DFT results

crystal & space group & functional & result \\
\hline
Hf3ZrNb2N6 & P3m1 & DFT (PBE) & volume of the conventional unit cell 137.4 Å³; number of formula units Z 1 \\
trigonal Zn$_{2}$Hg$_{2}$SeTe$_{3}$ & P3m1 & MACE-MPA-0 (machine-learned potential) & volume of the conventional unit cell (8 atoms) 254.7 Å³ \\
1T-ZrSe$_{2}$ & P$\bar{3}$m1 & r2SCAN+D3(BJ) & volume of the conventional unit cell (3 atoms) 76.56 Å³ \\
hexagonal Ta$_{3}$AsSe$_{2}$ & P$\bar{6}$2m & DFT (PBEsol) & volume of the conventional unit cell (6 atoms) 102.5 Å³; volume per atom 17.09 Å³ \\
B1 InN & - & DFT (PBE) & volume of the conventional unit cell (Z = 4) 105.8 Å³; volume per atom 13.23 Å³ \\
monoclinic InAlSe$_{3}$ & Cc & DFT (PBEsol) & volume of the conventional unit cell 533.5 Å³; number of formula units Z 4; volume per atom 26.68 Å³ \\
trigonal CsY$_{2}$Ga$_{2}$Te$_{2}$ & P$\bar{3}$m1 & r2SCAN+rVV10 & volume of the conventional unit cell 212.5 Å³; number of formula units Z 1 \\
hexagonal La$_{3}$CoGa$_{3}$Ge$_{2}$ & P$\bar{6}$2m & r2SCAN meta-GGA & volume of the conventional unit cell 199.1 Å³; number of atoms in the cell 9; volume per atom 22.12 Å³ \\
monoclinic HfSiO$_{4}$ & P2$_{1}$ & DFT (PBEsol) & volume of the conventional unit cell (Z = 4) 499.6 Å³ \\
Zr2V2WRe & C2/m & PET-OMAD-S (machine-learned potential) & volume of the conventional unit cell 201.8 Å³; number of formula units Z 2 \\
Ba2Zn7Cd & P-4m2 & optPBE-vdW & volume of the conventional unit cell 238.8 Å³; number of formula units Z 1 \\
monoclinic Rb$_{3}$Ga$_{2}$AlTe$_{6}$ & C2/c & r2SCAN+rVV10 & volume of the conventional unit cell (Z = 4) 1790 Å³ \\